We ran DFT (r2SCAN) on a neutral oxygen vacancy (V$_\text{O}$) (site 2 of 2) in Mg$_{2}$YBiO$_{6}$ (space group R3) (supercell size: 40 atoms) and found that its mean outward shift of the defect site's first shell of neighbours is 0.162 Å and its largest shift of a host atom is 0.379 Å. When Y$_{10}$SiSb$_{5}$ (space group Pmc2$_{1}$) is calculated with r2SCAN+rVV10, the mean Bader basin volume (Y) is 19.3 Å³, the mean Bader basin volume (Si) is 36.6 Å³ and the mean Bader basin volume (Sb) is 41.4 Å³. We ran DFT (r2SCAN) on ordered K$_{0.75}$Na$_{0.25}$Si (space group P2$_{1}$/c) and found that its mean electron effective mass is 0.82 m_e. We ran PET-OMat-S (machine-learned potential) on Ag2HgSnTe4 (space group I-42m, No. 121) and found that its formation energy is -0.17 eV/atom. We ran DFT (r2SCAN) on GaSn$_{4}$ (space group C2/m) and found that its electrons per atom (filled shells, Ga 4s) is 1.4, its band centre from the Fermi level (filled shells, Ga 4s) is -5.28 eV, its electrons per atom (filled shells, Ga 4p) is 1.8, its band centre from the Fermi level (filled shells, Ga 4p) is -4.14 eV, its electrons per atom (filled shells, Sn 5s) is 1.6 and its band centre from the Fermi level (filled shells, Sn 5s) is -6.60 eV. When CrIrSbO6 (space group P42nm) is calculated with r2SCAN+U, the electrons per atom (filled shells, Sb 5p) is 1.0, the band centre from the valence band top (filled shells, Sb 5p) is -6.71 eV, the electrons per atom (filled shells, O 2p) is 5.0 and the band centre from the valence band top (filled shells, O 2p) is -4.75 eV. When CaLaNb$_{2}$O$_{6}$ (space group R32) is calculated with SevenNet-l3i5 (machine-learned potential), the lowest optical phonon at the zone centre (negative if imaginary) is -81.57 cm⁻¹. When Zn2Sn2BiAsSb2 (space group P1) (+2.4% uniaxial strain along [001]) is calculated with DFT (PBEsol), the volume is 30.5 Å³/atom. We ran WC on Na3TeF (space group Pm-3m) (-2.4% biaxial strain in the (001) plane, other dimensions held) and found that its energy relative to the unstrained cell is 5.987 meV/atom and its mean in-plane stress, positive in tension is -2.107 GPa. We ran Eliashberg theory (on r2SCAN's linear response, with PBEsol's spin-orbit correction) on BaIrSi3 (space group I4mm) (spin-orbit: if heavy) and found that its coherence length without defects in r2SCAN, with any correction for spin-orbit coupling is 352 nm and its product of λ and the phonons' mean square energy in r2SCAN, with any correction for spin-orbit coupling is 296 meV². We ran DFT (r2SCAN) on SrPd2In2 (space group I4/mmm) and found that its electrons per atom (filled shells, Pd 4d) is 9.4, its band centre from the Fermi level (filled shells, Pd 4d) is -3.05 eV, its electrons per atom (filled shells, In 5s) is 1.3, its band centre from the Fermi level (filled shells, In 5s) is -5.70 eV, its electrons per atom (filled shells, In 5p) is 2.2 and its band centre from the Fermi level (filled shells, In 5p) is -2.41 eV. We ran r2SCAN+U+rVV10 on Cs3FeBr5 (space group I4/mcm) and found that its energy above hull is 10 meV/atom and its density is 4.14 g/cm³. We ran r2SCAN shifted to the HSE06 gap on silver(I) fluorosulfate (AgSO$_{3}$F) (space group P2$_{1}$) and found that its refractive index at 589 nm (nearly perpendicular to the ab plane) is 1.62, its refractive index at 589 nm (along b) is 1.65 and its refractive index at 589 nm (at 6° from a) is 1.67. When V$_{3}$NiPt$_{4}$ (space group Pmmm) is calculated with DFT (r2SCAN), the field gradient Vzz (Ni) is -2.21 ×10²¹ V/m², the field gradient's asymmetry (Ni) is 0.37, the quadrupole coupling size (Ni) is 8.64 MHz and the highest NQR line (Ni) is 4.42 MHz. We ran rMS-RPBEl on SrZrPd$_{2}$ (space group P4/mmm) ((001)-plane biaxial strain: -1.5%) and found that its density of states within about 0.2 eV of the Fermi level is 0.646 states/eV per atom, its mean Fermi velocity is 4.203 10⁵ m/s, its energy relative to the unstrained cell is 4.611 meV/atom and its mean in-plane stress, positive in tension is -2.090 GPa. When NbRuAs (space group Pnma) is calculated with DFT (r2SCAN), the plasma frequency is 1.85 eV, the rms Fermi velocity is 2.95 ×10⁵ m/s, the resistivity times mean free path is 44.2 ×10⁻¹⁶ Ω m², the lowest plasma frequency is 1.49 eV, the highest plasma frequency is 2.11 eV and the resistivity times mean free path along best axis is 37.7 ×10⁻¹⁶ Ω m². We ran DFT (r2SCAN) on the (102) surface plane of Cd$_{2}$OSe (space group I$\bar{4}$2d) (top layer Cd, then Cd$_{2}$O$_{2}$Se$_{2}$, from the bulk band edges) and found that its surface ionization energy is 5.80 eV. When Fe2P (space group P-62m) is calculated with rev-vdW-DF2, the elastic constant C33 is 299 GPa, the elastic constant C44 is 106 GPa and the elastic constant C66 is 95.2 GPa. When the hydrogen interstitial (H$_\text{i}$) in Aurivillius-phase SBT (space group Cmc2$_{1}$) (optimal growth conditions for forming the defect) is calculated with r2SCAN with HSE06 band edges (remark: further charges may be stable), the formation energy with Fermi level at valence band top (charge -1) is 5.39 eV. We ran DFT (r2SCAN) on Zr2NiAl (space group P-1) and found that its shear modulus is 40.7 GPa, its Young's modulus is 110 GPa, its Poisson ratio is 0.35, its density is 6.22 g/cm³, its hydrostatic bulk modulus is 123 GPa and its universal anisotropy index is 1.8. When LaRhPdSbAs (space group P4/nmm) ((001)-plane biaxial strain: -4.5%) is calculated with DFT (PBEsol), the energy relative to the unstrained cell is 42.84 meV/atom and the mean in-plane stress, positive in tension is -7.297 GPa. When Fe3CuAl4 (space group I4/mmm) is calculated with DFT (r2SCAN), the energy above competing phases is 14 meV/atom and the states at Fermi level is 0.49 per eV per atom. When Li$_{3}$PuCl$_{7}$ (space group Cm) is calculated with r2SCAN+U, the volume is 25.7 Å³/atom. We ran r2SCAN+rVV10 on K$_{2}$HgSnSe$_{4}$ (space group I$\bar{4}$2m) and found that its energy above hull is 0.0 meV/atom, its cohesive energy is 2.99 eV/atom, its density is 5.28 g/cm³ and its formation energy with spin-orbit coupling is -0.879 eV/atom. When K2HgSnSe4 (tetragonal) is measured, the density is 5.237 g/cm³ (X-ray density).